Computed values

PET-MAD-S 1.6 (machine-learned potential) run on monoclinic Al2GaIn3P2As4 (Pm, #6) finished: cell volume = 296.3 Å³, number of atoms in the cell = 12